{"compound": "tetragonal Cs2TaAt6", "space_group": "I4/mmm, tetragonal", "method": "r2SCAN+rVV10", "energy above hull [meV/atom]": 0.0, "density [g/cm³]": 6.95, "formation energy with spin-orbit coupling [eV/atom]": -0.767}
{"compound": "thortveitite-type Cu2As2O7", "method": "r2SCAN+U", "energy above hull [meV/atom]": 55, "density [g/cm³]": 5.02, "experiment": "Cu2As2O7 (monoclinic): density = 4.67 g/cm³"}
{"compound": "BaIr4S8", "space_group": "C2/m", "method": "DFT (r2SCAN)", "energy above hull [meV/atom]": 0.0, "cohesive energy [eV/atom]": 5.01, "density [g/cm³]": 8.03, "formation energy with spin-orbit coupling [eV/atom]": -0.843}
{"compound": "monoclinic Cs2CaFeI6", "space_group": "C2/m, monoclinic", "method": "r2SCAN+U+rVV10", "energy above hull [meV/atom]": 11, "density [g/cm³]": 4.51, "formation energy with spin-orbit coupling [eV/atom]": -1.404}